Computed values

tetragonal LaCrCl2F4 (space group I4/mmm, No. 139), without spin polarization
functional: PBEsol
energy relative to the FM-initialized state: 1892 meV per Cr atom

NbW4CrN6 (space group P-6m2), spins alternating (10-10) planes
functional: PBEsol
remark: doubtful: the cells may be in different spin or electronic states, so their differences needn't come from the stated change
energy relative to the FM-initialized state: -154.3 meV per Cr atom